Calculated properties

CeAg3Br7 in Cm, monoclinic; HSE; calculated lowest direct bandgap 1.18 eV; calculated SOC-corrected band gap 1.09 eV